compound, functional, remark, formation energy [eV]
fourfold-coordinated N adjacent to Nb and Si in HfO2 at Δμ(O) = −3 eV, "VASP (PBEsol, Makov-Payne)", Fermi level 2 eV below the conduction edge, 1.36